DFT-r2SCAN predicts that a (110)-oriented surface of Ca$_{3}$CrN$_{3}$ in Cmcm (Ca termination above N and Ca, from the bulk band edges) has a VBM depth below vacuum of 3.2 eV.
DFT-HSE06 gives a (001)-oriented surface of Na$_{2}$SrMg(PO$_{4}$)$_{2}$ in C2/c (a half layer of Sr termination above O, from the bulk band edges) a VBM depth below vacuum of 6.8 eV.
DFT-HSE06 predicts that a (0001)-oriented surface of NiSnTeO$_{6}$ in P$\bar{3}$1c (a half layer of Sn termination above 3 O, from the bulk band edges) has a VBM depth below vacuum of 8.0 eV.
r2SCAN+D3(BJ) predicts that a 2D slab of AsNbO$_{4}$ in P$\bar{1}$ (2L) has a VBM depth below vacuum of 6.5 eV.
DFT-HSE06 gives a (11$\bar{3}$)-oriented surface of double perovskite Sr$_{2}$NdBiO$_{6}$ (O (out of 3 O) termination above 2 O (out of 3 O) and O, from the bulk band edges) (remark: 4f levels left out) a VBM depth below vacuum of 6.7 eV.
DFT-r2SCAN gives a (011)-oriented surface of Ag$_{2}$ZnSiS$_{4}$ in Pc (a half layer of Ag termination above Ag and S, from the bulk band edges) a VBM depth below vacuum of 5.8 eV.
DFT-HSE06 predicts that the (010) surface of Fe3Al2Si3 in P-1 (ending in Si over Al, from the bulk band edges) has a VBM depth below vacuum of 4.6 eV.
DFT-HSE06 predicts that a (110)-oriented surface of BaGeSiS$_{4}$ in P2$_{1}$/m (S termination above S and BaGe, from the bulk band edges) has a VBM depth below vacuum of 6.4 eV.
DFT-r2SCAN gives a (010)-oriented surface of NdP$_{3}$O$_{9}$ in C222$_{1}$ (2 O termination above 2 P, from the bulk band edges) (remark: 4f levels left out) a VBM depth below vacuum of 10.5 eV.
DFT-r2SCAN predicts that a (10$\bar{1}$)-oriented surface of Sc$_{2}$S$_{3}$ in C2/m (Sc$_{2}$S$_{3}$ termination above Sc$_{2}$S$_{3}$, from the bulk band edges) has a VBM depth below vacuum of 5.8 eV.
TPSS gives a (010)-oriented surface of InAl$_{2}$Sb$_{3}$ in Imm2 (20.0 Å thick film) a VBM depth below vacuum of 4.7 eV.
DFT-PBEsol gives a (110)-oriented surface of MgHfPt$_{2}$Bi$_{2}$ in I$\bar{4}$2d (4.6 Å thick film) a VBM depth below vacuum of 4.1 eV.
DFT-HSE06 gives a (100)-oriented surface of rock-salt ZnO (ZnO termination above ZnO, from the bulk band edges) a VBM depth below vacuum of 6.0 eV. Experiment gives ZnO (P63mc) a surface ionisation energy of 7.92 eV.
r2SCAN+rVV10 predicts that a (102)-oriented surface of Fe$_{2}$AuGaTe$_{4}$ in I$\bar{4}$2m has a VBM depth below vacuum of 4.9 eV.
r2SCAN+U predicts that a (101)-oriented surface of Ba$_{3}$VO$_{5}$ in I4/mcm (a half layer of O termination above O and Ba, from the bulk band edges) has a VBM depth below vacuum of 2.6 eV.
DFT-r2SCAN predicts that a (11$\bar{2}$0)-oriented surface of BaZnGe in P6$_{3}$/mmc (8.8 Å thick film) has a VBM depth below vacuum of 3.0 eV.
DFT-HSE06 gives the (010) surface of CdGeAsP in Cc (ending in P over Ge, from the bulk band edges) a VBM depth below vacuum of 5.3 eV.
DFT-r2SCAN predicts that a (14$\bar{5}$0)-oriented surface of Y$_{3}$InO$_{6}$ in R$\bar{3}$ (O termination above YO, from the bulk band edges) has a VBM depth below vacuum of 5.2 eV.
DFT-HSE06 gives the (111) surface of RbHgSbSe3 in P21/c (ending in RbHgSe over Se, from the bulk band edges) a VBM depth below vacuum of 5.1 eV.
DFT-r2SCAN predicts that the (01-12) surface of Co3InSnS2 in R-3m (ending in CoInSn over S, from the bulk band edges) has a VBM depth below vacuum of 4.3 eV.
r2SCAN+rVV10 predicts that a (101)-oriented surface of BaAg$_{2}$SiSe$_{4}$ in I$\bar{4}$2m (a half layer of Ba termination above Se, from the bulk band edges) has a VBM depth below vacuum of 3.2 eV.
DFT-HSE06 gives a (110)-oriented surface of MgGa$_{2}$SiAs$_{4}$ in I$\bar{4}$2m (As termination above 2 Ga, from the bulk band edges) a VBM depth below vacuum of 5.6 eV.
DFT-r2SCAN gives the (001) surface of KNaCu2TeS in Pmmn a VBM depth below vacuum of 3.8 eV.
DFT-r2SCAN predicts that a (0001)-oriented surface of NaSbTeO$_{6}$ in P$\bar{3}$1c has a VBM depth below vacuum of 6.9 eV.
DFT-r2SCAN predicts that the (10-14) surface of YBO3 in R-3c has a VBM depth below vacuum of 6.2 eV.
DFT-HSE06 predicts that a (011)-oriented surface of InVO$_{4}$-III (2 O termination above 2 O and V, from the bulk band edges) has a VBM depth below vacuum of 9.1 eV.
DFT (LDA) gives a (11$\bar{2}$0)-oriented surface of ordered AlP$_{0.75}$As$_{0.25}$ in P3m1 (5.8 Å thick film) a VBM depth below vacuum of 5.8 eV.
DFT-PBEsol gives a (11$\bar{2}$0)-oriented surface of GaAlAsSb in R3m (8.4 Å thick film) a VBM depth below vacuum of 4.9 eV.
DFT-HSE06 predicts that a (101)-oriented surface of NbVO$_{5}$ in P4/nmm (O termination above O and O, from the bulk band edges) has a VBM depth below vacuum of 9.5 eV.
DFT-r2SCAN gives a (100)-oriented surface of Ba$_{3}$V$_{4}$O$_{13}$ in C2/c (Ba termination above 2 O, from the bulk band edges) a VBM depth below vacuum of 5.9 eV.
DFT-HSE06 gives a (201)-oriented surface of melilite-type Y$_{2}$Be$_{2}$GeO$_{7}$ (2 O termination above O, from the bulk band edges) a VBM depth below vacuum of 7.6 eV.
DFT-r2SCAN gives a (111)-oriented surface of Ba$_{2}$LaTaO$_{6}$ in C2/m a VBM depth below vacuum of 5.5 eV.